DFT results

According to r²SCAN+rVV10, rhombohedral SbSiTe3 in #148 has a mass density of 5.46 g/cm³, a decomposition energy (negative if stable) of -25 meV/atom and a cohesive energy per atom of 3.16 eV/atom.

At the r2SCAN level, Y3ScO6 in R-3 shows a mass density of 4.80 g/cm³, a decomposition energy (negative if stable) of -5 meV/atom and a cohesive energy per atom of 7.22 eV/atom.

According to r2SCAN, Co0.74Fe0.15Hf0.11 amorphous alloy (remark: a learned potential made the glass) has a ρ of 9.781 g/cm³ and a formation energy E_f of -0.011 eV/atom.

According to vdW-DF3-opt2, monoclinic ZrMo2O8 in #12 has a mass density of 4.19 g/cm³ and a decomposition energy (negative if stable) of 21 meV/atom. Measurements on ZrMo2O8 (phase not stated) find a density of 3.9 g/cm³.

At the r²SCAN+U level, Ti4W6O25 in Cmc21 shows a mass density of 4.73 g/cm³ and a decomposition energy (negative if stable) of 63 meV/atom.

At the r²SCAN+rVV10 level, a-Ge0.31Te0.3Sb0.23Se0.16 (remark: a learned potential made the glass) shows a ρ of 5.441 g/cm³, a tensile modulus of 25.779 GPa, an average number of nearest neighbors per atom of 2.920, an average bond length of 2.690 Å and a formation energy E_f of 0.012 eV/atom.

According to r²SCAN+rVV10, monoclinic Zr2CO2 in #11 has a mass density of 6.19 g/cm³, a decomposition energy (negative if stable) of 77 meV/atom, a cohesive energy per atom of 7.69 eV/atom and a D(EF) of 0.04 per eV per atom.

At the r2SCAN level, cubic Mn3Ga in #221 shows a mass density of 6.891 g/cm³, a mean nearest-neighbor separation of 2.714 Å, a unit cell dimension a of 3.838 Å and an avg. NN distance at the Mn site (12 neighbors) of 2.714 Å. When Mn3Ga (tetragonal, I4/mmm) is measured, the density is 7184 kg/m³ (300 K, from X-ray cell).

At the r2SCAN level, triclinic Hf15TcO32 in #1 shows a mass density of 9.87 g/cm³, a decomposition energy (negative if stable) of 17 meV/atom and a cohesive energy per atom of 7.66 eV/atom.

At the r2SCAN level, rhombohedral ReMnGe2 in #146 shows a mass density of 10.96 g/cm³, a decomposition energy (negative if stable) of 61 meV/atom, a cohesive energy per atom of 4.65 eV/atom and a D(EF) of 0.42 per eV per atom.

At the r2SCAN level, W0.77Cu0.23 amorphous alloy (remark: a learned potential made the glass; some cells are partly ordered) shows a ρ of 16.9 g/cm³.

At the r2SCAN level, LaZnGe2 in P21/m shows a mass density of 6.74 g/cm³.

According to r²SCAN+rVV10, rhombohedral TlPrS2 in #166 has a mass density of 6.05 g/cm³ and a decomposition energy (negative if stable) of -5 meV/atom.

At the r2SCAN level, Ag5Pd3Al in Imm2 shows a mass density of 10.15 g/cm³, a mean nearest-neighbor separation of 2.733 Å, a unit cell dimension a of 3.880 Å, a b of 8.742 Å, a lattice constant c of 8.545 Å and a mean nearest-neighbour (NN) distance of palladium for a coordination number of 12 of 2.835 Å.

According to r2SCAN, rhombohedral AgZn2Ga in #160 (remark: elastically unstable) has a mass density of 8.09 g/cm³.

According to r2SCAN, monoclinic Hf9Ta7N24 in #3 has a mass density of 10.90 g/cm³ and a cohesive energy per atom of 7.26 eV/atom.